Calculated properties

We ran DFT-r2SCAN on rhombohedral ScGa₃Al₂N₆ in R3 and found that its lattice constant a is 5.592 Å and its lattice constant c is 15.25 Å. When La2GeSi3 in Pmm2 is calculated with DFT-r2SCAN, the electrons per atom (filled shells, La 5d) is 2.2, the band centre from the Fermi level (filled shells, La 5d) is -2.52 eV, the electrons per atom (filled shells, La 4f) is 0.2, the band centre from the Fermi level (filled shells, La 4f) is -1.31 eV, the electrons per atom (filled shells, Ge 4s) is 1.3 and the band centre from the Fermi level (filled shells, Ge 4s) is -8.96 eV. We ran DFT-HSE06 on triclinic MnFe₃Cr₂(PO₄)₆ in P1 and found that its sizes of the largest moments within atomic spheres (Fe) is 4.00 μB, its sizes of the largest moments within atomic spheres (Mn) is 3.27 μB and its sizes of the largest moments within atomic spheres (Cr) is 2.53 μB. When a V_Zn center in wurtzite ZnTe in P6₃mc (in the growth limit that most favours this defect) is calculated with r2SCAN+rVV10 with HSE06 band edges, the formation energy with Fermi level at valence band top (charge +2) is 2.64 eV, the formation energy with Fermi level at valence band top (charge 0) is 2.06 eV, the formation energy with Fermi level at valence band top (charge -1) is 2.09 eV and the formation energy with Fermi level at valence band top (charge -2) is 2.47 eV. When monoclinic BiRhBr₆ in C2 is calculated with r2SCAN+rVV10, the hole mass (at 18° from the normal to the bc plane) is 1.7 m_e, the hole mass (at 18° from c) is 2.9 m_e and the hole mass (along b) is 3.4 m_e. When monoclinic Ca₃NiPd in P2₁/m is calculated with DFT-r2SCAN, the absorption of a small sphere in water (400 to 700 nm) is 31 μm²/μm³ and the absorption of a small sphere in water (700 to 1350 nm) is 5.9 μm²/μm³. We ran r2SCAN+SOC on electrons in the conduction band of rosiaite-type CaSb₂O₆ and found that its highest power factor over relaxation time (300 K) is 2.7 ×10¹⁰ W/(m K² s), its highest power factor over relaxation time (600 K) is 7.4 ×10¹⁰ W/(m K² s) and its highest power factor over relaxation time (900 K) is 13 ×10¹⁰ W/(m K² s). We ran DFT-r2SCAN on Mn2PtGe in P4/mmm and found that its density is 10.61 g/cm³, its energy above competing phases is 29 meV/atom, its cohesive energy is 4.43 eV/atom and its states at Fermi level is 0.44 per eV per atom. We ran HSE06+SOC on electrons in the conduction band of triclinic AgZn₃GaS₅ in P1 and found that its Seebeck coefficient at 300 K (doping 1e+18 per cm³) is -291 μV/K, its Seebeck coefficient at 300 K (doping 1e+19 per cm³) is -119 μV/K and its Seebeck coefficient at 300 K (doping 1e+20 per cm³) is -31 μV/K. When tetragonal CuGa₂AsSe₂ in I4̄m2 is calculated with r2SCAN+SOC (remark: The undoped crystal's own electrons and holes change the coefficient by 10 μV/K or more up to 10¹⁸ per cm³ at 300 K, up to 10¹⁹ at 600 K and up to 10²⁰ at 900 K, and the second set's often at heavier doping and lower temperature too. Those values, of which some even have their sign reversed, hang on the gap, and on giving electrons and holes the same relaxation time. r2SCAN usually makes a gap too narrow. HSE06 gives these bands a gap of 0.82 eV), the undoped Seebeck coefficient (300 K) is -216 μV/K, the undoped Seebeck coefficient (600 K) is -113 μV/K and the undoped Seebeck coefficient (900 K) is -90 μV/K. We ran r2SCAN+U on triclinic Ni₉O₁₀ in P1̄ and found that its volume is 9.4 Å³ per atom. We ran DFT-r2SCAN on tetragonal LiAg₆Cd in P4/mmm and found that its density is 9.22 g/cm³, its energy above competing phases is 7 meV/atom, its cohesive energy is 2.56 eV/atom and its states at Fermi level is 0.29 per eV per atom. When the (100) surface plane of monoclinic TlAuI₆ in C2/m (slab thickness = 14.4 Å) is calculated with r2SCAN+SOC (remark: doubtful: it includes the strain energy of another functional's geometry), the surface energy is 0.15 J/m². When holes in monoclinic KLiSi₂O₅ in P2₁ is calculated with HSE06+SOC (remark: The holes are so heavy that they may hop rather than move in bands, which the calculation assumes), the highest power factor over relaxation time (300 K) is 7.8 ×10¹⁰ W/(m K² s), the highest power factor over relaxation time (600 K) is 7.6 ×10¹⁰ W/(m K² s) and the highest power factor over relaxation time (900 K) is 7.3 ×10¹⁰ W/(m K² s). When a disordered solid solution of (Lu₀.₁In₀.₉)₂Si₂O₇ in C2/m is calculated with DFT-HSE06, the computed band gap with spin-orbit coupling is 4.80 eV, the computed least direct gap is 4.87 eV, the computed gap bowing is 0.57 eV and the bowing with spin-orbit coupling is 1.06 eV. When rhombohedral Ca₂Ga₄SO₇ in R3m is calculated with DFT-r2SCAN, the formation energy is -2.15 eV per atom. When electrons in AgHgPS4 in Pc is calculated with HSE06+SOC, the highest power factor over relaxation time (with a coefficient of at least 100 microvolt per K, 300 K) is 2.2 ×10¹⁰ W/(m K² s), the highest power factor over relaxation time (with a coefficient of at least 100 microvolt per K, 600 K) is 5.8 ×10¹⁰ W/(m K² s) and the highest power factor over relaxation time (with a coefficient of at least 100 microvolt per K, 900 K) is 11 ×10¹⁰ W/(m K² s). When rhombohedral Ga₃BP₄ in R3m (+2% [0001] uniaxial strain, lateral dimensions fixed) is calculated with rVV10, the energy relative to the unstrained cell is 4.499 meV/atom and the uniaxial stress, positive in tension is 3.859 GPa. We ran HSE06+SOC on electrons in the conduction band of cubic CaO in Pm3̄m and found that its Seebeck coefficient at 900 K (doping 1e+18 per cm³) is -669 μV/K, its Seebeck coefficient at 900 K (doping 1e+19 per cm³) is -471 μV/K, its Seebeck coefficient at 900 K (doping 1e+20 per cm³) is -277 μV/K and its Seebeck coefficient at 900 K (doping 1e+21 per cm³) is -110 μV/K. We ran DFT-r2SCAN on SrBiF5 in Pbcm and found that its mean Bader charge (Sr) is 1.74 e, its mean Bader charge (Bi) is 2.22 e and its mean Bader charge (F) is -0.79 e. When tetragonal Ni₁₂IrPt₃ in P4/mmm is calculated with DFT-r2SCAN, the plasma frequency is 5.64 eV, the rms Fermi velocity is 3.33 ×10⁵ m/s, the resistivity times mean free path is 7.30 ×10⁻¹⁶ Ω m², the lowest plasma frequency is 5.45 eV, the highest plasma frequency is 5.73 eV and the resistivity times mean free path along best axis is 6.83 ×10⁻¹⁶ Ω m². When hexagonal ThRhGa in P6̄2m is calculated with DFT-r2SCAN, the mean on site force constant (Th) is 117 N/m, the mean on site force constant (Rh) is 81 N/m and the mean on site force constant (Ga) is 92 N/m. We ran r2SCAN+rVV10 on CsSm2CuSe4 in Cmcm (at 300 K) and found that its lattice thermal conductivity within one 100 nm grain (a) is 2.3 W/(m K), its lattice thermal conductivity within one 100 nm grain (b) is 1.1 W/(m K) and its lattice thermal conductivity within one 100 nm grain (c) is 1.2 W/(m K). We ran r2SCAN with hybrid band edges on amorphous BaO on top of 4H-SiC (remark: a learned potential made the glass) and found that its hole barrier is 0.663 eV. We ran DFT-PBEsol on tetragonal ZnSnSb₂ in I4̄2d (biaxial ε∥ = -2%, (110) plane) and found that its volume is 30.2 Å³ per atom. We ran r2SCAN+rVV10 on monoclinic C₁₀H₉N in P2₁/c and found that its electron mass (at 19° from the normal to the ab plane) is 1.5 m_e, its electron mass (along b) is 2.4 m_e and its electron mass (at 19° from a) is 4.9 m_e. When monolayer ZrS3 on Cu(100) is calculated with r2SCAN+rVV10 with HSE06 band edges (remark: the sheet didn't stay whole; this method failed a lab check: a barrier's change between two contacts, against spectra), the electron barrier is 0.333 eV and the hole barrier is 1.69 eV. When monoclinic Ba₂SrCaC₄O₁₂ in Pm is calculated with DFT-HSE06, the density is 3.766 g/cm³, the mean distance to the nearest neighbour is 1.534 Å, the lattice constant a is 6.660 Å, the lattice constant b is 5.273 Å, the lattice constant c is 8.340 Å and the β of the conventional cell is 104.8 °. We ran DFT-PBEsol on cubic Cr₃Ge in Pm3̄n (biaxial ε∥ = -2%, (001) plane) (remark: without LO-TO splitting) and found that its highest zone-center phonon is 359 cm⁻¹. We ran DFT-PBEsol on alpha-Al2O3 in R-3c and found that its static dielectric constant is 10.4. Measurements on Al2O3 (R-3c) find a static permittivity of 10 (corundum, microwave ceramic). We ran DFT-r2SCAN on NpOs2Si2 in I4/mmm and found that its unscreened plasma energy of free electrons is 3.79 eV, its lowest plasmon is 18.29 eV, its sunlight absorbed by an opaque piece is 49 %, its daylight through a 10 nm film is 32 % and its mean interband ε2 from 800 to 2500 nm is 29. We ran r2SCAN with HSE06 band edges on a Cl_O center in orthorhombic SrTiO₃ in Imma (at (0.25, 0.51, 0.25), Wyckoff 8g, synthesis conditions most conducive to this defect) (remark: further charges may be stable; By its imaginary polar vibration the perfect crystal would distort at 0 K, and these numbers are for the undistorted form) and found that its formation energy with Fermi level at valence band top (charge 0) is 2.64 eV.